Calculated properties

## HgCs₂Cl₄ (Ama2, #40)
r2SCAN+rVV10 results
unit-cell volume (28 atoms): 1045 Å³

## NbTaHf₂Ge₂ (Immm, #71)
PET-OMat-S (machine-learned potential) results
unit-cell volume: 221.3 Å³
number of atoms in the cell: 12

## C₁₁H₁₁ClFeSi (Cc, #9)
r2SCAN+rVV10 results
unit-cell volume (Z = 4): 1024 Å³

## HfSnTi2O8 (P2)
GGA-PBE results
unit-cell volume (Z = 1): 156.1 Å³

## Na₂O (Pn3̄m, #224)
RPBE results
unit-cell volume: 135.0 Å³
number of atoms in the cell: 6

## Ga₂ZnS₄ (R3m, #160)
r²SCAN results
unit-cell volume (hexagonal axes, 21 atoms): 426.3 Å³

## BiHgBaNa (F4̄3m, #216)
PET-MAD-S 1.6 (machine-learned potential) results
unit-cell volume: 543.5 Å³
number of formula units Z: 4

## CrB-type NbB
HSE results
unit-cell volume: 90.10 Å³
number of formula units Z: 4
volume per atom: 11.26 Å³

## Ir₂RhRe (Cmcm, #63)
r²SCAN results
unit-cell volume: 225.6 Å³
number of formula units Z: 4

## PtSc₃Y₃Si₂ (P6̄2m, #189)
r²SCAN results
unit-cell volume (Z = 1): 205.0 Å³

## Ge₄SSeTe₂ (Pmm2, #25)
SevenNet-l3i5 (machine-learned potential) results
unit-cell volume (8 atoms): 208.8 Å³

## Pt₃Pd₂NiSb₆ (R3̄, #148)
GGA-PBEsol results
unit-cell volume (hexagonal axes, 36 atoms): 715.0 Å³
volume per atom: 19.86 Å³